First-principles data

We ran DFT (r2SCAN) on rocksalt YN [Fm-3m] and found that its strongest Raman line efficiency is 0 ×10⁻⁹ per cm per sr, its total Raman efficiency is 0 ×10⁻⁹ per cm per sr and its mean electronic permittivity is 9.56.